Q: What does PET-OMat-S (machine-learned potential) give for AuInSn₂ in P4/mmm, tetragonal?
A: The conventional cell volume is 100.3 Å³, the number of atoms in the cell is 4 and the volume per atom is 25.08 Å³.

Q: What does r²SCAN give for LiNiGe in F-43m?
A: The conventional cell volume (12 atoms) is 170.6 Å³ and the volume per atom is 14.22 Å³.

Q: What does PET-OMAD-S (machine-learned potential) give for MgZnHg2S4 in I-42m?
A: The conventional cell volume is 366.5 Å³ and the number of atoms in the cell is 16.

Q: What does r2SCAN0 give for K₂HfO₃ in Cmc2₁, orthorhombic?
A: The conventional cell volume (24 atoms) is 493.7 Å³.

Q: What does GGA-PBEsol give for Al₂AsSb in C222, orthorhombic?
A: The conventional cell volume is 622.3 Å³ and the number of formula units Z is 6.

Task: estimate the GGA-PBEsol result for MnCo₃Al₂ in P4/mmm, tetragonal.
Answer: conventional cell volume (Z = 1) 67.27 Å³

Q: What does GGA-PBEsol give for CoCuAl₂ in P4/mmm, tetragonal?
A: The conventional cell volume is 48.01 Å³ and the number of atoms in the cell is 4.

Q: What does HSE give for CsMo₃Se₃ in P6₃/m, hexagonal?
A: The conventional cell volume is 370.9 Å³ and the number of atoms in the cell is 14.

Task: estimate the MACE-MPA-0 (machine-learned potential) result for Pt4Cu in I4/m.
Answer: conventional cell volume 149.5 Å³ and number of formula units Z 2

Q: What does HSE12 give for Ta2NbV2 in Amm2 (remark: doubtful: it relaxed to a cell whose proportions differ from the given one's by over 8%)?
A: The conventional cell volume is 323.0 Å³ and the number of atoms in the cell is 20.

Task: estimate the r²SCAN result for Ag₄AuIn in C2/m, monoclinic.
Answer: conventional cell volume 215.8 Å³, number of atoms in the cell 12 and volume per atom 17.98 Å³

Q: What does r2SCAN+U+rVV10 give for CaCu2O2 in I41/amd?
A: The conventional cell volume (20 atoms) is 254.8 Å³.

Q: What does PBE+D3(BJ) give for Sr2CaPbO in P4/mmm?
A: The conventional cell volume (5 atoms) is 128.2 Å³.

Task: estimate the rVV10 result for Nb₄C₃N in Pm-3m, cubic.
Answer: conventional cell volume (8 atoms) 92.79 Å³

Q: What does revTPSS give for V₂CuGa in P4/mmm, tetragonal?
A: The conventional cell volume (4 atoms) is 50.99 Å³.

Task: estimate the r2SCAN+SOC result for SrTiO3 in R-3.
Answer: conventional cell volume (hexagonal axes, 30 atoms) 396.7 Å³

Q: What does GGA-PBE give for tungsten phosphide (WP) in P6₃mc, hexagonal?
A: The conventional cell volume (Z = 2) is 65.55 Å³.

Task: estimate the HSE result for C15 ScIr₂ in Fd-3m, cubic.
Answer: conventional cell volume 395.3 Å³ and number of atoms in the cell 24

Q: What does PET-OMat-S (machine-learned potential) give for Mg₃SSe₂ in Immm, orthorhombic?
A: The conventional cell volume is 238.4 Å³, the number of formula units Z is 2 and the volume per atom is 19.87 Å³.

Q: What does rev-vdW-DF2 give for TiAl₃O₆ in R3, rhombohedral?
A: The conventional cell volume (hexagonal axes, 30 atoms) is 275.4 Å³.

Q: What does GGA-PBEsol give for MgHg₂ZnTe₄ in P3m1, trigonal?
A: The conventional cell volume is 261.2 Å³ and the number of formula units Z is 1.

Task: estimate the HSE result for barium zinc fluoride (BaZnF₄) in Cmc2₁, orthorhombic.
Answer: conventional cell volume (Z = 4) 365.5 Å³

Q: What does GGA-PBEsol give for AgCuCl₆ in P312, trigonal?
A: The conventional cell volume is 163.6 Å³ and the number of formula units Z is 1.

Q: What does r²SCAN give for GaAl₂C in P6₃/mmc, hexagonal?
A: The conventional cell volume is 106.7 Å³, the number of formula units Z is 2 and the volume per atom is 13.34 Å³.

Task: estimate the GGA-PBEsol result for Ta₂WCo₉ in P-3m1, trigonal.
Answer: conventional cell volume (Z = 1) 137.1 Å³ and volume per atom 11.43 Å³

Q: What does r²SCAN give for Zr₂PdMn₃Al₂ in P3m1, trigonal?
A: The conventional cell volume (8 atoms) is 138.8 Å³.

Q: What does r2SCAN+rVV10 give for Ra3BaGe2 in P21/m?
A: The conventional cell volume is 492.1 Å³, the number of formula units Z is 2 and the volume per atom is 41.01 Å³.

Q: What does PET-OMAD-S (machine-learned potential) give for ordered In₀.₈₇₅Al₀.₁₂₅P₀.₃₇₅Sb₀.₆₂₅ in P3m1, trigonal?
A: The conventional cell volume is 483.1 Å³ and the number of atoms in the cell is 16.

Task: estimate the r²SCAN result for Pb₂CdUO₈ in Cmmm, orthorhombic.
Answer: conventional cell volume (24 atoms) 346.8 Å³

Task: estimate the MACE-MPA-0 (machine-learned potential) result for ZnCdTe₂ in P-4m2, tetragonal.
Answer: conventional cell volume 132.7 Å³ and number of formula units Z 1

Q: What does r2SCAN+rVV10 give for Bi₃InS₆ in P2₁/m, monoclinic?
A: The conventional cell volume (20 atoms) is 491.4 Å³.

Q: What does GGA-PBE give for HfGeZr₂O₈ in I-42m, tetragonal?
A: The conventional cell volume (Z = 2) is 267.3 Å³.